Simulation summary

GeSc2Te4 [I-4m2] | PW91 | conventional cell volume 412.4 Å³ | number of formula units Z 2
Ba3Ho2P4S16 [Pbcn] | MS2 | conventional cell volume (100 atoms) 2520 Å³
Rb2WF4Cl2 [C2/m] | PBEsol | conventional cell volume (Z = 2) 383.2 Å³
KYS2 [R-3m] | PBEsol | conventional cell volume (hexagonal axes, 12 atoms) 300.7 Å³